Calculated properties

Calculations on TiAgZn in P-6m2, hexagonal with GGA-PBEsol yield a lowest Γ-point phonon frequency excluding acoustic modes (imaginary reported as negative) of 43.30 cm^-1. Calculations on CrCo2In in Fm-3m, cubic (same cell size and shape as TiCo2In) with r²SCAN yield a lowest Γ-point phonon frequency excluding acoustic modes (imaginary reported as negative) of 142.5 cm^-1. Calculations on CaHfSi2O7 in C2 with r²SCAN+D3(BJ) yield a lowest Γ-point phonon frequency excluding acoustic modes (imaginary reported as negative) of 77.25 cm^-1, a mean electronic dielectric constant ε∞ of 3.111 and a long-wavelength refractive index n∞ averaged over polarisation directions of 1.764. Calculations on ZnPd2Cu in Fm-3m (-1.6% biaxial strain in the (110) plane) with GGA-PBEsol yield a lowest Γ-point phonon frequency excluding acoustic modes (imaginary reported as negative) of 160.1 cm^-1. Calculations on WRu3 in Pm-3m, cubic with CHGNet 0.3.0 (machine-learned potential) yield a lowest Γ-point phonon frequency excluding acoustic modes (imaginary reported as negative) of -41.06 cm^-1. Calculations on Lu3GeSe2 in Immm, orthorhombic with PET-OMAD-S (machine-learned potential) yield a lowest Γ-point phonon frequency excluding acoustic modes (imaginary reported as negative) of 14.91 cm^-1. Calculations on MgCdZn2Se2S2 in C2, monoclinic (-2.25% biaxial (001) strain at constant perpendicular cell length) with MACE-MPA-0 (machine-learned potential) yield a lowest Γ-point phonon frequency excluding acoustic modes (imaginary reported as negative) of 59.13 cm^-1. With GGA-PBEsol, we obtain for TaNi6In in P-6m2, hexagonal a lowest Γ-point phonon frequency excluding acoustic modes (imaginary reported as negative) of 93.61 cm^-1, a phonon contribution to the basal-plane electrical resistivity at 300 K of 47.98 uOhm cm, a phonon-limited resistivity along the c axis at 300 K of 21.61 uOhm cm, an EPC constant λ of 0.182 and an electron MFP at 300 K of 10.88 nm.